Simulation summary

[DFT-r2SCAN] In2Ga2P3As (Cmm2) (remark: doubtful: differences from other cells or methods may come from unequal k-meshes, smearings or other settings): mean linear expansion coefficient α at 300 K = 5.000 ×10⁻⁶ K⁻¹, overall Grueneisen parameter (T = 300 K) = 0.694